crystal & space group & method & powder SHG coefficient [pm/V] & maximum SHG coefficient d for parallel pump and harmonic polarizations [pm/V] & Miller coefficient [pm/V] \\
\hline
LiBF4 & #152 & r²SCAN & 0.05 & 0.07 & 0.155 \\